compound; space group; system; method; mean isomer shift against Ir metal [mm/s]
Ti6CoIr5; Cmmm, orthorhombic; 193Ir Mössbauer resonance; r2SCAN; 1.54